Ca1 Si2 Sr1 [Amm2] by r²SCAN → average interband ε₂ between 800 and 2500 nm 8.4
SrRhIrAs2 [I-4m2] by r²SCAN → average interband ε₂ between 800 and 2500 nm 16
Sc2NbRu3 [Cmmm] by r²SCAN → average interband ε₂ between 800 and 2500 nm 18
Ni2 Rh5 Ru1 [I4/mmm] by r²SCAN → average interband ε₂ between 800 and 2500 nm 78
HfV6P4 [P-6m2] by r²SCAN → average interband ε₂ between 800 and 2500 nm 44
Ba1 Mg1 Pd1 Sn2 [I4̄m2] by r²SCAN → average interband ε₂ between 800 and 2500 nm 15
Ba2Ru3B5 [C2] by r²SCAN → average interband ε₂ between 800 and 2500 nm 20
Sc4NiSi8 [Pmm2] by r²SCAN → average interband ε₂ between 800 and 2500 nm 34
Ge2 Pd3 Pt3 [Pmmm] by r²SCAN → average interband ε₂ between 800 and 2500 nm 25
Ni3 Rh3 Ti2 [Pmmm] by r²SCAN → average interband ε₂ between 800 and 2500 nm 33
Be1 Ce2 Ir3 [R3̄m] by r²SCAN → average interband ε₂ between 800 and 2500 nm 49
YOsGeSi [P21/m] by r²SCAN → average interband ε₂ between 800 and 2500 nm 15